DFT results

| formula | symmetry | theory | result |
|---|---|---|---|
| P<sub>2</sub>S<sub>8</sub>Sr<sub>3</sub> | Cm | r²SCAN+rVV10 | cell volume (26 atoms) 613.6 Å³ |
| N<sub>5</sub>Ti<sub>3</sub>Zr<sub>2</sub> | C2/m | r²SCAN | unit cell volume 212.2 Å³; number of formula units Z 2 |
| HfO<sub>5</sub>V | P2/c | r²SCAN+U | cell volume V 197.7 Å³; number of formula units Z 2 |
| InMgNbRu | F-43m | r²SCAN+rVV10 | cell volume V (Z = 4) 267.2 Å³ |
| rock-salt CaSe | - | GGA-PBE | cell volume (8 atoms) 212.2 Å³ |
| CaGe<sub>2</sub>Pd<sub>4</sub> | P4<sub>2</sub>/mnm | GGA-PBEsol | unit cell volume (14 atoms) 235.2 Å³; volume per atom 16.80 Å³ |
| FeSi<sub>3</sub> | Cmcm | r²SCAN | unit cell volume (32 atoms) 423.7 Å³ |
| InN<sub>2</sub>Sc | P3m1 | revPBE | unit cell volume 62.55 Å³; number of atoms in the cell 4; volume per atom 15.64 Å³ |
| Ag<sub>3</sub>BiSe<sub>4</sub> | P-43m | LDA | unit cell volume 217.8 Å³; number of atoms in the cell 8; volume per atom 27.22 Å³ |
| LuNbO2Se2 | P-4m2 | MACE-MPA-0 (machine-learned potential) | unit-cell volume 126.5 Å³; number of formula units Z 1 |
| Br<sub>2</sub>Cl<sub>2</sub>O<sub>4</sub>Si<sub>3</sub> | I4<sub>1</sub> | r²SCAN | unit cell volume (44 atoms) 1288 Å³ |
| Ag<sub>3</sub>Bi<sub>2</sub>K<sub>3</sub> | R-3m | r²SCAN+rVV10 | unit cell volume (hexagonal axes, 24 atoms) 744.2 Å³ |
| AlAu<sub>3</sub>Ga<sub>4</sub>La<sub>2</sub> | P-4m2 | r²SCAN | volume of the conventional unit cell 206.3 Å³; number of atoms in the cell 10 |
| VNbO4 | Cmmm | SevenNet-l3i5 (machine-learned potential) | unit cell volume 139.4 Å³; number of formula units Z 2 |
| Br<sub>3</sub>CsMn | Pm-3m | HSE | unit-cell volume 159.4 Å³; number of atoms in the cell 5; volume per atom 31.87 Å³ |
| GaIn<sub>4</sub>Sb<sub>5</sub> | I-4 | SevenNet-l3i5+D3(BJ) (machine-learned potential) | unit cell volume 673.0 Å³; number of formula units Z 2 |
| Co<sub>2</sub>PdSn<sub>4</sub> | R-3m | PET-OMat-S (machine-learned potential) | unit cell volume (hexagonal axes) 406.2 Å³; number of atoms in the cell 21 |
| Er<sub>2</sub>GaS | Cmcm | r²SCAN | volume of the conventional unit cell 343.8 Å³; number of formula units Z 4 |
| PbSe<sub>2</sub>Te<sub>3</sub>Zn<sub>4</sub> | I-4m2 | r²SCAN | conventional cell volume 581.3 Å³; number of atoms in the cell 20; volume per atom 29.06 Å³ |
| Gd<sub>2</sub>O<sub>7</sub>Zr<sub>2</sub> pyrochlore | - | r²SCAN | conventional cell volume 1182 Å³; number of atoms in the cell 88 |
| SbTbTe | P4/nmm | GGA-PBE | cell volume 171.1 Å³; number of formula units Z 2; volume per atom 28.51 Å³ |
| Co4PdCu | P-6 | r²SCAN | volume of the conventional unit cell (Z = 1) 69.91 Å³ |
| Sc4S4TeSe | C2/m | HSE06+D3 | volume of the conventional unit cell 477.2 Å³; number of formula units Z 2; volume per atom 23.86 Å³ |
| O<sub>6</sub>SSiSr | P312 | SevenNet-l3i5+D3(BJ) (machine-learned potential) | unit-cell volume 100.0 Å³; number of formula units Z 1 |